DFT results

Within PET-MAD-S 1.6 (machine-learned potential), lithium lead bromide (Li$_{2}$PbBr$_{4}$) in C2/m is found to have a cell volume V (Z = 2) of 427.0 Å³.